First-principles data

| Crystal | Space group | Functional | Formation energy relative to the convex hull [meV atom⁻¹] | Crystal binding energy relative to isolated atoms [eV per atom] | D<sub>calc</sub> [g cm⁻³] |
|---|---|---|---|---|---|
| La3Y13O24 | C2 | r²SCAN | 17 | 7.16 | 5.22 |